First-principles data

Calculations on Ag2Cl3 (R-3c) with r²SCAN+rVV10 yield a unit cell volume (hexagonal axes) of 672.6 Å³ and a number of atoms in the cell of 30.

Calculations on AgCo2Ti3 (P4/mmm) with EAM (force field) (remark: doubtful: it relaxed to a cell whose proportions differ from the given one's by over 8%) yield a unit cell volume of 92.42 Å³, a number of atoms in the cell of 6 and a volume per atom of 15.40 Å³.

With PET-MAD-S 1.6 (machine-learned potential), we obtain for Zn3SeTe2 (I-4m2) a unit cell volume (12 atoms) of 318.3 Å³ and a volume per atom of 26.53 Å³.

With vdW-DF-cx, we obtain for FeZrP (Pnma) a unit cell volume of 163.9 Å³, a number of formula units Z of 4 and a volume per atom of 13.66 Å³.

Calculations on Pb2CdSnSe4 (P2/m) with HISS yield a unit cell volume of 215.6 Å³, a number of formula units Z of 1 and a volume per atom of 26.94 Å³.

With r²SCAN, we obtain for MnPd6Bi (R-3m) a unit cell volume (hexagonal axes, Z = 6) of 770.4 Å³.

With DFT-LDA, we obtain for VWC (I-4m2) a unit cell volume of 137.5 Å³, a number of formula units Z of 4 and a volume per atom of 11.46 Å³.

Calculations on HfCu2Na2Te4 (C2/m) with BEEF-vdW yield a unit cell volume of 473.9 Å³ and a number of formula units Z of 2.

Calculations on ZnCu5Ge (C2/c) with r²SCAN yield a unit cell volume (28 atoms) of 352.8 Å³ and a volume per atom of 12.60 Å³.

Calculations on Mg4Li15Ge (P4/mmm) with r²SCAN+rVV10 yield a unit cell volume (20 atoms) of 382.4 Å³.

With SCAN+rVV10, we obtain for In2O3 (R3m) a unit cell volume (hexagonal axes) of 200.2 Å³, a number of formula units Z of 3 and a volume per atom of 13.35 Å³.

Calculations on InNi5 (Cmmm) with optB88-vdW yield a unit cell volume of 148.9 Å³, a number of formula units Z of 2 and a volume per atom of 12.41 Å³.